Calculated properties

Task: estimate the phonons alone in r²SCAN, at 300 K result for B2CrV [No. 38] (spin-orbit: if heavy).
Answer: phonon contribution to the electrical resistivity at 300 K at the r2SCAN level, with any spin-orbit coupling (SOC) correction included 15.36 μΩ-cm and r2SCAN electron mean free path at 300 K, including any spin-orbit correction 6.1 nm